Calculated properties

formula & symmetry & case & functional & mean lattice thermal conductivity in grains of 20 nm at 300 K by the Boltzmann equation in r2SCAN, with one element's mass changed [W/(m K)] \\
\hline
hexagonal SnNaP & P6$_{3}$mc, #186 & temperature: 300, grain: 20, mass of: Na, mass: 2.0 & Boltzmann equation in r2SCAN+rVV10, with Na's mass set to 2 & 2.24 \\